First-principles data

Task: estimate the r2SCAN result for SrNiIn (No. 12).
Answer: interband ε2 (3 eV) 8.1 and interband ε2 (5 eV) 3.8

Task: estimate the r2SCAN result for a dilute Cu solute in Ti3SiN2 (P63/mmc) (remark: it replaces Si).
Answer: heat of solution at saturation 0.20 eV and change of volume 0.9 Å³ per solute atom

Task: estimate the HSE06 result for aluminum at the titanium position adjacent to a vacant oxygen site (AlTi–VO) in rutile TiO<sub>2</sub> (remark: sensitive to the host's soft mode).
Answer: binding energy (positive if they attract) (Al_Ti(0) + v_O(+2) → Al_Ti–v_O(+2)) 0.23 eV, binding energy (positive if they attract) (Al_Ti(-1) + v_O(+2) → Al_Ti–v_O(+1)) 0.15 eV and binding energy (positive if they attract) (Al_Ti(-1) + v_O(+1) → Al_Ti–v_O(0)) 0.03 eV

Q: What does r2SCAN+U give for hexagonal FeInO3 (P63/mmc)?
A: The mean phonon frequency (Fe) is 264 cm-1, the mean phonon frequency (In) is 168 cm-1 and the mean phonon frequency (O) is 434 cm-1.

Task: estimate the HSE06 with spin–orbit coupling result for electrons in BeCdSi2As4 (I-4).
Answer: highest power factor over relaxation time (with a coefficient of at least 100 microvolt per K, 600 K) 54 ×10¹⁰ W/(m K² s)

Q: What does r2SCAN give for germanium at the zirconium position adjacent to tantalum at the zirconium position (GeZr–TaZr) in monoclinic ZrO<sub>2</sub> (No. 14)?
A: The lowest energy found relative to the nearest pair (charge +1, 4.56 Å apart) is 0.19 eV.

Task: estimate the HSE06 result for mobile electrons in TlNdS<sub>2</sub> (No. 166).
Answer: highest power factor over relaxation time (300 K) 24 ×10¹⁰ W/(m K² s), highest power factor over relaxation time (600 K) 55 ×10¹⁰ W/(m K² s) and highest power factor over relaxation time (900 K) 86 ×10¹⁰ W/(m K² s)

Task: estimate the r2SCAN+rVV10 result for C10H16N8O3 (I41).
Answer: mean Bader basin volume (C) 8.3 Å³, mean Bader basin volume (H) 4.2 Å³, mean Bader basin volume (O) 17.3 Å³ and mean Bader basin volume (N) 13.4 Å³

Task: estimate the r2SCAN result for MgLa2 (I4/mmm).
Answer: lattice constant a 4.028 Å, lattice constant c 12.29 Å, density 5.031 g/cm³ and mean distance to the nearest neighbour 3.430 Å

Q: What does rMS-RPBEl give for Ca<sub>2</sub>LaSc (No. 99) (remark: doubtful)?
A: The mean Fermi velocity is 1.533 10⁵ m/s.

Task: estimate the r2SCAN result for Ga<sub>3</sub>AlN<sub>2</sub>P<sub>2</sub> (No. 8).
Answer: lattice constant a 12.85 Å, lattice constant b 3.504 Å, lattice constant c 6.077 Å, density 4.446 g/cm³, mean distance to the nearest neighbour 2.060 Å and β of the conventional cell 117.1 °

Task: estimate the SevenNet-0 (machine-learned potential) result for HfZr<sub>3</sub>Pd<sub>2</sub> (No. 99) (at a pressure of 4 GPa).
Answer: lowest optical phonon at the zone centre (negative if imaginary) 52.14 cm⁻¹

Q: What does r2SCAN give for FeCo<sub>3</sub>Si<sub>4</sub> (No. 146)?
A: The field gradient Vzz (Fe) is 2.34 ×10²¹ V/m², the field gradient's asymmetry (Fe) is 0.00, the field gradient Vzz (Co) is -2.84 ×10²¹ V/m², the field gradient's asymmetry (Co) is 0.99, the quadrupole coupling size (Co) is 28.8 MHz and the highest NQR line (Co) is 5.53 MHz.

Task: estimate the HSE06 with spin–orbit coupling result for mobile electrons in Ge<sub>2</sub>OF<sub>4</sub> (No. 9).
Answer: Seebeck coefficient at 300 K (doping 1e+18 per cm³) -589 μV/K, Seebeck coefficient at 300 K (doping 1e+19 per cm³) -392 μV/K, Seebeck coefficient at 300 K (doping 1e+20 per cm³) -200 μV/K and Seebeck coefficient at 300 K (doping 1e+21 per cm³) -50 μV/K

Task: estimate the r2SCAN result for Cr<sub>8</sub>N (No. 136).
Answer: volume 12.2 Å³/atom

Task: estimate the r2SCAN result for Hf4NiZn3 (P4/mmm).
Answer: mean Bader basin volume (Hf) 16.0 Å³, mean Bader basin volume (Ni) 17.9 Å³ and mean Bader basin volume (Zn) 18.6 Å³